Simulation summary

[DFT-r2SCAN] Ca2GaSn in P21/m: states at Fermi level with spin-orbit coupling = 0.36 per eV per atom
[DFT-r2SCAN] SrPd3Te in No. 107: states at Fermi level with spin-orbit coupling = 0.75 per eV per atom
[DFT-r2SCAN] SrPdSn2 in No. 63: states at Fermi level with spin-orbit coupling = 0.39 per eV per atom
[DFT-r2SCAN] CaMg14Sb in No. 38: states at Fermi level with spin-orbit coupling = 0.38 per eV per atom
[DFT-r2SCAN] U3Cu3Sn4 in I-43d: states at Fermi level with spin-orbit coupling = 0.74 per eV per atom
[DFT-r2SCAN] Mn2Ni3Pt2 in C2/m: states at Fermi level with spin-orbit coupling = 0.79 per eV per atom, cohesive energy with spin-orbit coupling = 4.67 eV/atom
[DFT-r2SCAN] TaMn2Pt3 in No. 123: states at Fermi level with spin-orbit coupling = 0.25 per eV per atom, cohesive energy with spin-orbit coupling = 5.62 eV/atom
[DFT-r2SCAN] YPuAs2 in No. 166: states at Fermi level with spin-orbit coupling = 0.20 per eV per atom
[DFT-r2SCAN] ordered Hf0.25Ti0.75C in No. 221: states at Fermi level with spin-orbit coupling = 0.11 per eV per atom, cohesive energy with spin-orbit coupling = 7.26 eV/atom
[r²SCAN+rVV10] Ba4PtSeBr2 in No. 10: states at Fermi level with spin-orbit coupling = 0.43 per eV per atom
[DFT-r2SCAN] HfIn2 in No. 62: states at Fermi level with spin-orbit coupling = 0.32 per eV per atom
[DFT-r2SCAN] Sc3Co8Sn in No. 156: states at Fermi level with spin-orbit coupling = 0.75 per eV per atom
[r²SCAN+U+rVV10] Rb3TlMn2Br9 in P-3m1: states at Fermi level with spin-orbit coupling = 0.15 per eV per atom
[DFT-r2SCAN] Ba2PdSn2 in No. 12: states at Fermi level with spin-orbit coupling = 0.35 per eV per atom
[DFT-r2SCAN] Bi6AuO12 in No. 148: states at Fermi level with spin-orbit coupling = 0.52 per eV per atom
[DFT-r2SCAN] Mg2Hf2Rh3 in R-3m: states at Fermi level with spin-orbit coupling = 0.53 per eV per atom, cohesive energy with spin-orbit coupling = 5.19 eV/atom
[DFT-r2SCAN] PmTh2Pd in No. 63: states at Fermi level with spin-orbit coupling = 0.99 per eV per atom
[DFT-r2SCAN] LaNiSn3 in No. 107: states at Fermi level with spin-orbit coupling = 0.27 per eV per atom
[DFT-r2SCAN] WB2 in R-3m: states at Fermi level with spin-orbit coupling = 0.10 per eV per atom, cohesive energy with spin-orbit coupling = 7.00 eV/atom
[DFT-r2SCAN] HfTi3Mn8 in P3m1: states at Fermi level with spin-orbit coupling = 0.54 per eV per atom, cohesive energy with spin-orbit coupling = 3.96 eV/atom
[DFT-r2SCAN] La4Ir in Cmce: states at Fermi level with spin-orbit coupling = 0.96 per eV per atom, cohesive energy with spin-orbit coupling = 4.72 eV/atom
[DFT-r2SCAN] Ti6RhTe2 in P-62m: states at Fermi level with spin-orbit coupling = 0.80 per eV per atom
[DFT-r2SCAN] SrMgAu2Al in No. 119: states at Fermi level with spin-orbit coupling = 0.50 per eV per atom
[DFT-r2SCAN] PuRuB4 in No. 65: states at Fermi level with spin-orbit coupling = 0.34 per eV per atom
[r²SCAN+rVV10] Y8GeAs3Te3 in R-3m: states at Fermi level with spin-orbit coupling = 0.41 per eV per atom
[r²SCAN+rVV10] Cu3NpBr8 in No. 166: states at Fermi level with spin-orbit coupling = 0.65 per eV per atom
[DFT-r2SCAN] BaMgAu2 in No. 62: states at Fermi level with spin-orbit coupling = 0.50 per eV per atom
[DFT-r2SCAN] La5ZnPb3 in No. 193: states at Fermi level with spin-orbit coupling = 0.80 per eV per atom
[DFT-r2SCAN] LaAu in Pnma: states at Fermi level with spin-orbit coupling = 0.66 per eV per atom
[r²SCAN+rVV10] TaWS4 in No. 38: states at Fermi level with spin-orbit coupling = 0.35 per eV per atom, cohesive energy with spin-orbit coupling = 5.73 eV/atom
[r²SCAN+rVV10] La4RhPtBr2 in No. 10: states at Fermi level with spin-orbit coupling = 0.69 per eV per atom
[r²SCAN+rVV10] Na2Mn2VTe6 in C2/m: states at Fermi level with spin-orbit coupling = 0.42 per eV per atom